Computed values

Calculations on zircon-type NbBO4 with r2SCAN+rVV10 yield a unit-cell volume (Z = 4) of 211.9 Å³. With DFT (PBEsol), we obtain for TiRu3Al5 (Imm2) a cell volume (Z = 2) of 299.3 Å³ and a volume per atom of 16.63 Å³. With DFT (PBEsol), we obtain for ThSe2 (P4/nmm) a volume of the conventional unit cell of 151.1 Å³ and a number of formula units Z of 2. Calculations on YRh(BO3)2 (R32) with DFT (r2SCAN) yield a cell volume V (hexagonal axes, Z = 6) of 623.4 Å³ and a volume per atom of 10.39 Å³. With PET-MAD-S 1.6 (machine-learned potential), we obtain for Hf2C (P-3m1) a cell volume V (Z = 1) of 48.72 Å³. With r2SCAN+SOC, we obtain for CsK4H5 (C2/m) a cell volume V of 491.8 Å³ and a number of formula units Z of 2. With r2SCAN+SOC, we obtain for TaNb2Mo3 (Cmmm) a unit cell volume (Z = 2) of 199.8 Å³. Calculations on NbV (Pm-3m) with rVV10 yield a conventional cell volume (Z = 1) of 32.23 Å³. Calculations on IrPd2Ge4 (P-1) with DFT (PBEsol) (remark: doubtful: it relaxed to a cell whose proportions differ from the given one's by over 8%) yield a volume of the unit cell of 113.5 Å³ and a number of atoms in the cell of 7. With DFT (PBEsol), we obtain for NiAuSn4 (P4/mmm) a unit cell volume (6 atoms) of 134.0 Å³ and a volume per atom of 22.34 Å³. Calculations on sinoite (disilicon dinitride oxide) with PET-OMat-S (machine-learned potential) yield a unit cell volume (20 atoms) of 243.1 Å³. With DFT (r2SCAN), we obtain for Mg3TaO4 (Cmmm) a conventional cell volume (16 atoms) of 156.9 Å³ and a volume per atom of 9.807 Å³. With r2SCAN+rVV10, we obtain for CaIn2P2 (P6_3/mmc) a cell volume V (Z = 2) of 245.0 Å³. Calculations on Sr2Au6SiAs (Pmmn) with DFT (r2SCAN) yield a unit cell volume of 456.4 Å³ and a number of atoms in the cell of 20. Calculations on barium orthostannate (I4/mmm) with DFT (PBEsol) yield a unit cell volume of 230.8 Å³ and a number of formula units Z of 2. Calculations on PZT 75/25 (Pm) with r2SCANh yield a conventional cell volume (20 atoms) of 282.2 Å³. Calculations on TiNbC (R3m) with PET-MAD-S 1.6 (machine-learned potential) yield a cell volume (hexagonal axes, 9 atoms) of 123.0 Å³. Calculations on alpha-TeO2 (P41212) with DFT (r2SCAN) yield a volume of the unit cell of 179.1 Å³, a number of formula units Z of 4 and a volume per atom of 14.92 Å³. With DFT (r2SCAN), we obtain for KThCuS3 (Cmcm) a conventional cell volume of 602.7 Å³ and a number of formula units Z of 4. Calculations on tantalum phosphide (P-6m2) with PW91 yield a volume of the conventional unit cell of 32.00 Å³ and a number of formula units Z of 1. With DFT-LDA, we obtain for B2 PdCu a volume of the unit cell of 25.16 Å³, a number of formula units Z of 1 and a volume per atom of 12.58 Å³. Calculations on Bi2Pd2O7 (Fd-3m) with DFT (r2SCAN) yield a unit cell volume (88 atoms) of 1120 Å³. Calculations on SrZnSn3 (I4mm) with DFT (PBEsol) yield a unit cell volume of 269.9 Å³, a number of formula units Z of 2 and a volume per atom of 26.99 Å³. With DFT (r2SCAN), we obtain for AlInGa2PSb3 (Pm) a volume of the conventional unit cell (8 atoms) of 225.7 Å³.